Simulation summary

Nb2CrAg (P4/mmm) by revTPSS (remark: doubtful: it relaxed to a cell whose proportions differ from the given one's by over 8%) => cell volume V 64.77 Å³, number of atoms in the cell 4
KAuH3 (I4/mmm) by r2SCAN meta-GGA => cell volume 288.6 Å³, number of formula units Z 4